{"formula": "Al2SnTe", "sg": "I-42d", "xc": "r2SCAN+rVV10", "lattice thermal conductivity in its best direction at 300 K by the Boltzmann equation in r2SCAN [W/(m K)]": 19.28}
{"formula": "V10Si6B", "sg": "P-31m", "xc": "r²SCAN", "states at the Fermi level per eV per atom of its element (V 3d)": 0.90, "states at the Fermi level per eV per atom of its element (Si 3p)": 0.064, "states at the Fermi level per eV per atom of its element (B 2p)": 0.040}
{"formula": "CaZnSiO4·H2O", "sg": "Cc", "xc": "r²SCAN", "remark": "signs depend on the cell's orientation", "second-harmonic coefficient (d32) [pm/V]": -0.77, "second-harmonic coefficient (d31) [pm/V]": 0.51, "second-harmonic coefficient (d33) [pm/V]": 0.32, "second-harmonic coefficient (d12) [pm/V]": 0.17, "second-harmonic coefficient (d13) [pm/V]": -0.07, "second-harmonic coefficient (d11) [pm/V]": 0.05}
{"formula": "Ca3SiO", "sg": "Imma", "case": "Si vacancy", "xc": "HSE06", "remark": "further charges may be stable", "transition level above valence band (+2/+1) [eV]": 0.58, "transition level below conduction band (+2/+1) [eV]": 0.01, "transition level above valence band (+1/0) [eV]": 0.59, "transition level below conduction band (+1/0) [eV]": 0.00}
{"formula": "ZrNb(PO4)3", "sg": "R3c", "xc": "HSE06", "calculated least direct gap [eV]": 4.74, "calculated band gap with spin-orbit coupling [eV]": 4.73, "density [g/cm³]": 3.10, "energy above competing phases [meV/atom]": -4}
{"formula": "ZnSO4·H2O", "sg": "C2/c", "case": "negative charge carriers (e⁻)", "xc": "r2SCAN+SOC", "Seebeck coefficient at 300 K (doping 1e+18 per cm³) [μV/K]": -404, "Seebeck coefficient at 300 K (doping 1e+19 per cm³) [μV/K]": -214, "Seebeck coefficient at 300 K (doping 1e+20 per cm³) [μV/K]": -69}
{"formula": "Zr2Ta3Ru", "sg": "P63/mmc", "xc": "r²SCAN", "permittivity at 633 nm (ε1)": -7.7, "permittivity at 633 nm (ε2)": 31}
{"formula": "1L zirconium disulfide on a chromium(110) electrode", "xc": "r2SCAN+rVV10", "remark": "the sheet didn't stay whole", "unrelaxed work of separation [J/m²]": 3.017, "spacing [Å]": 1.806, "work function of the contact [eV]": 4.925, "change of vacuum level on adding the sheet [eV]": 0.161}
{"formula": "HfCuIr2Co2Al2", "sg": "P-4m2", "xc": "LDA", "density of states within about 0.2 eV of the Fermi level [states/eV per atom]": 0.378}
{"formula": "AgH2OCl", "sg": "Pmma", "xc": "r²SCAN", "onset of strong absorption (10 per μm) [eV]": 4.393, "reflectance at 589 nm [%]": 9.232, "refractive index at 589 nm": 1.873, "extinction coefficient at 589 nm": 0.002, "refractive index at 193 nm": 1.971, "extinction coefficient at 193 nm": 0.562}
{"formula": "magnesiotaaffeite-2N'2S (Mg3BeAl8O16)", "xc": "r²SCAN", "mean phonon frequency (Mg) [cm-1]": 366, "mean phonon frequency (Be) [cm-1]": 686, "mean phonon frequency (Al) [cm-1]": 439, "mean phonon frequency (O) [cm-1]": 526}
{"formula": "Na2Al(OH)4Cl", "sg": "P4/nmm", "case": "hole-type charge carriers", "xc": "r2SCAN+SOC", "Seebeck coefficient at 300 K (doping 1e+18 per cm³) [μV/K]": 702, "Seebeck coefficient at 300 K (doping 1e+19 per cm³) [μV/K]": 504, "Seebeck coefficient at 300 K (doping 1e+20 per cm³) [μV/K]": 307, "Seebeck coefficient at 300 K (doping 1e+21 per cm³) [μV/K]": 123}
{"formula": "BiScS2", "sg": "R-3m", "xc": "HSE06", "calculated band gap [eV]": 0.00}
{"formula": "AuAlCr4S8", "sg": "F-43m", "xc": "r2SCAN and HSE06", "largest shear thickness coupling k2 [%]": 0.2, "largest clamped film e31f [C/m²]": 0.10, "largest harvesting figure [GPa]": 0.1}
{"formula": "MnAsS(110) surface", "sg": "Pmn2_1", "case": "terminated by AsS over Mn", "xc": "r²SCAN", "moment within spheres of topmost atoms (Mn) [μB]": 3.78}
{"formula": "CaPd2Sb", "sg": "R-3m", "xc": "PET-OMAD-S (machine-learned potential)", "lowest optical phonon at the zone centre (negative if imaginary) [cm⁻¹]": 58.95}
{"formula": "MgInGa4S8", "sg": "F-43m", "xc": "PBEsol", "lowest optical phonon at the zone centre (negative if imaginary) [cm⁻¹]": 66.22}
{"formula": "As2Se2S", "sg": "C2/m", "case": "300 K", "xc": "r2SCAN+rVV10", "frequency below which heat is carried in 100 nm grains (50%) [cm-1]": 49, "frequency below which heat is carried in 100 nm grains (90%) [cm-1]": 108}
{"formula": "TlMnGe2Cl8", "sg": "P-1", "xc": "r2SCAN+U+rVV10", "mean electron effective mass [m_e]": 39.00}
{"formula": "Cs2TeI4Br2", "sg": "I4/mmm", "xc": "r2SCAN+rVV10", "field gradient Vzz (Cs) [×10²¹ V/m²]": -0.67, "field gradient's asymmetry (Cs)": 0.00, "quadrupole coupling size (Cs) [MHz]": 0.056, "highest NQR line (Cs) [MHz]": 0.012, "field gradient Vzz (Te) [×10²¹ V/m²]": 12.3, "field gradient's asymmetry (Te)": 0.00}
{"formula": "Fe3Rh4Sn", "sg": "P4/mmm", "xc": "r²SCAN", "resistivity times mean free path along worst axis [×10⁻¹⁶ Ω m²]": 37.9, "spin polarisation of current [%]": -26}
{"formula": "NbCo4Al3", "sg": "I4/mmm", "case": "-1% biaxial strain in the (001) plane", "xc": "MACE-MPA-0 (machine-learned potential)", "volume [Å³/atom]": 12.3}
{"formula": "TiBe12", "sg": "I4/mmm", "xc": "revPBE", "net magnetic moment [μB/atom]": 0.00}
{"formula": "AgCuCd2F8", "sg": "P-1", "xc": "r2SCAN shifted to the HSE06 gap", "onset of direct absorption at 1 per μm [eV]": 3.36, "calculated onset above band gap [eV]": 0.33, "direct absorption at 589 nm [per μm]": 0.00, "efficiency of an ideal solar cell 0.5 μm thick by direct absorption [%]": 1.5}
{"formula": "CaNd5P2S4", "sg": "C2/m", "xc": "r²SCAN", "width of the clear window above the lowest plasmon [eV]": 0.23, "width of the hyperbolic range of photon energy [eV]": 0.00, "chroma C*": 22, "lightness L*": 39, "redness a*": -6, "yellowness b*": -21}
{"formula": "Y6BiSb3Te2", "sg": "C2/m", "xc": "r2SCAN+rVV10", "states at the Fermi level per eV per atom of its element (Te 5p)": 0.069}
{"formula": "Ca3Co16VO32", "sg": "P1", "xc": "r2SCAN+U", "formation energy [eV/atom]": -1.40}
{"formula": "zinc indium selenide", "sg": "I-4", "case": "neutral In vacancy (V_In), 2c site (0, 0.5, 0.25), under In-rich conditions", "xc": "r2SCAN+rVV10", "formation energy [eV]": 3.65}
{"formula": "Na2Tl7", "sg": "P-31m", "xc": "r²SCAN", "interband ε2 (0.5 eV)": 110, "interband ε2 (0.75 eV)": 89, "interband ε2 (1 eV)": 60, "interband ε2 (1.25 eV)": 35, "interband ε2 (1.5 eV)": 27, "interband ε2 (2 eV)": 15}
{"formula": "NaVCl4", "sg": "C2/c", "xc": "r2SCAN+U+rVV10", "elastic constant (C44) [GPa]": 8.0, "elastic constant (C55) [GPa]": 12.0, "elastic constant (C66) [GPa]": 10.6, "elastic constant (C15) [GPa]": -8.4, "elastic constant (C25) [GPa]": -5.2, "elastic constant (C35) [GPa]": -15.5}
{"formula": "Fe2Rh3Pt3", "sg": "Pmmm", "xc": "r²SCAN", "sizes of spin moments (with spin-orbit coupling, Fe) [μB]": 3.46, "sizes of spin moments (with spin-orbit coupling, Rh) [μB]": 0.44, "sizes of spin moments (with spin-orbit coupling, Pt) [μB]": 0.22, "net spin moment (with spin-orbit coupling) [μB per formula unit]": 8.53}
{"formula": "C9H12O5", "sg": "P-1", "xc": "HSE06", "calculated band gap [eV]": 6.20}